compound  space group  method  result  experiment
monoclinic B$_2$Be$_2$O$_5$  C2/c, No. 15  r2SCAN meta-GGA  crystal density 2.34 g/cm3; cohesive energy of the solid 6.50 eV atom⁻¹  -
tetragonal gold thallium bromide AuTl$_2$Br  I4/mcm, No. 140  r2SCAN+rVV10  crystal density 10.37 g/cm3; energy above the convex hull of competing phases 149 meV/atom; cohesive energy of the solid 2.85 eV atom⁻¹; electronic density of states at the Fermi level N(E$_F$) 0.06 per eV per atom  -
monoclinic BrPoRh  C2/m, No. 12  r2SCAN+rVV10  crystal density 8.38 g/cm3; energy above the convex hull of competing phases -37 meV/atom; cohesive energy of the solid 3.67 eV atom⁻¹  -
Cs3Ti2Br9  P63/mmc  r2SCAN+U+rVV10  crystal density 4.34 g/cm3; energy above the convex hull of competing phases -43 meV/atom  -
rhombohedral barium lead zirconium oxide BaPbZr$_2$O$_6$  R3, No. 146  DFT (PBE)  crystal density 6.90 g/cm3; energy above the convex hull of competing phases 14 meV/atom; cohesive energy of the solid 6.47 eV atom⁻¹  -
hexagonal LaMn$_2$Pt$_3$ intermetallic  P6/mmm, No. 191  r2SCAN meta-GGA  crystal density 12.45 g/cm3; energy above the convex hull of competing phases 81 meV/atom; cohesive energy of the solid 5.42 eV atom⁻¹; electronic density of states at the Fermi level N(E$_F$) 0.41 per eV per atom  -
tetragonal calcium cobalt boride CaCo$_2$B$_2$  I4/mmm, No. 139  r2SCAN meta-GGA  crystal density 4.82 g/cm3; cohesive energy of the solid 5.13 eV atom⁻¹; electronic density of states at the Fermi level N(E$_F$) 0.16 per eV per atom  -
orthorhombic As$_3$SbSr$_2$Zn$_2$  Imm2, No. 44  r2SCAN+rVV10  crystal density 5.70 g/cm3; cohesive energy of the solid 3.22 eV atom⁻¹; electronic density of states at the Fermi level N(E$_F$) 0.023 per eV per atom  -
CrF4  P41212  r2SCAN meta-GGA  crystal density 3.59 g/cm3; cohesive energy of the solid 4.10 eV atom⁻¹  CrF4 (amorphous): density 2.89 g/cm³
LiZrBi  P4/nmm  r2SCAN+rVV10  crystal density 6.99 g/cm3; cohesive energy of the solid 3.77 eV atom⁻¹  -
triclinic lanthanum manganese oxide La$_2$Mn$_3$O$_6$  P$\bar{1}$, No. 2  r2SCAN+U  crystal density 5.08 g/cm3; energy above the convex hull of competing phases 171 meV/atom  -
triclinic C$_2$H$_6$O$_2$Se  P$\bar{1}$, No. 2  r2SCAN+D4  crystal density 2.19 g/cm3; energy above the convex hull of competing phases 324 meV/atom  -
cubic HfNiBi intermetallic  F$\bar{4}$3m, No. 216  DFT-LDA  crystal density 12.94 g/cm3; electronic density of states at the Fermi level N(E$_F$) 0.57 per eV per atom  -
hexagonal barium hafnium bromide BaHfBr$_6$  P6$_3$/m, No. 176  r2SCAN+rVV10  crystal density 4.71 g/cm3; energy above the convex hull of competing phases 59 meV/atom; cohesive energy of the solid 4.11 eV atom⁻¹  -
orthorhombic lithium manganese nitride LiMn$_2$N$_3$  Cmc2$_1$, No. 36  r2SCAN meta-GGA  crystal density 4.05 g/cm3; energy above the convex hull of competing phases 133 meV/atom; cohesive energy of the solid 4.16 eV atom⁻¹; electronic density of states at the Fermi level N(E$_F$) 0.24 per eV per atom  -
cubic palladium aluminum silicide PdAlSi  F$\bar{4}$3m, No. 216  DFT (PBE)  crystal density 5.41 g/cm3; energy above the convex hull of competing phases 117 meV/atom; cohesive energy of the solid 4.39 eV atom⁻¹; electronic density of states at the Fermi level N(E$_F$) 0.34 per eV per atom  -